DFT results

Calculations on tetragonal K2HgGeSe4 (I-42m, tetragonal) with r2SCAN+rVV10 yield a me* of 0.45 m_e.